First-principles data

At the the study of doping limits (r2SCAN, against HSE06's band edges) level, HfGe2O6 [P42/mnm, no. 136] shows a p-type Fermi-level pinning energy above the valence-band maximum of 0.89 eV and a CBM energy minus n-type Fermi-level pinning energy of 0.38 eV. According to the study of doping limits (r2SCAN, against HSE06's band edges), SnZn2S4 [I-4, no. 82] has a p-type Fermi-level pinning energy above the valence-band maximum of 0.83 eV, a CBM energy minus n-type Fermi-level pinning energy of 0.10 eV and a min(n-type doping limit below CBM, p-type doping limit above VBM) of 0.10 eV. According to the study of doping limits (r2SCAN+rVV10, against HSE06's band edges), r-BS [R-3m] has a p-type Fermi-level pinning energy above the valence-band maximum of -1.99 eV and a CBM energy minus n-type Fermi-level pinning energy of 0.23 eV.